Computed values

At the HSE level, Al3MgNaN4 in P-1, no. 2 shows a conventional cell volume (Z = 4) of 412.2 Å³.

According to r²SCAN, MoKO3 in Pm-3m, no. 221 has a conventional cell volume of 60.10 Å³ and a number of formula units Z of 1.

According to r²SCAN+rVV10, BiAuCa4O in I4mm, no. 107 has a conventional cell volume (Z = 2) of 349.7 Å³.

According to r²SCAN, Cu3RhMg2 in R-3m, no. 166 has a conventional cell volume (hexagonal axes, 18 atoms) of 259.9 Å³.

According to PET-OMat-S (machine-learned potential), Ti6PtTe2 in P-62m has a conventional cell volume (9 atoms) of 164.6 Å³ and a volume per atom of 18.29 Å³.

According to HSE, Ga2In2NSb3 in Pmm2, no. 25 has a conventional cell volume (Z = 1) of 209.4 Å³.

According to r²SCAN, AuPd14Fe in Amm2, no. 38 has a conventional cell volume (32 atoms) of 480.0 Å³.

According to r²SCAN+rVV10, Mn3CrTe4 in I-42m has a conventional cell volume (16 atoms) of 447.2 Å³.

According to HSE, Ni2PtMn in P4/mmm, no. 123 has a conventional cell volume (Z = 1) of 53.33 Å³.

According to PET-OMAD-S (machine-learned potential), TaTi2W3Al2 in C2 has a conventional cell volume (16 atoms) of 250.2 Å³ and a volume per atom of 15.64 Å³.

At the GGA-PBEsol level, ZnGaAlO4 in R3m shows a conventional cell volume (hexagonal axes, 21 atoms) of 217.2 Å³.

At the GGA-PBEsol level, PdCuP in F-43m, no. 216 shows a conventional cell volume (Z = 4) of 170.3 Å³.

At the r²SCAN level, AlBa4Si3 in Pmc2_1, no. 26 shows a conventional cell volume of 526.6 Å³, a number of atoms in the cell of 16 and a volume per atom of 32.91 Å³.

At the r²SCAN+rVV10 level, Nb7Sr6O21 in R-3, no. 148 shows a conventional cell volume (hexagonal axes, Z = 3) of 1349 Å³.

According to r²SCAN+rVV10, Ruddlesden-Popper ZrBa2O4 in I4/mmm, no. 139 has a conventional cell volume (14 atoms) of 234.8 Å³ and a volume per atom of 16.77 Å³.

At the GGA-PBEsol level, Ga4PBi2Sb in P-42m, no. 111 shows a conventional cell volume of 221.0 Å³, a number of formula units Z of 1 and a volume per atom of 27.63 Å³.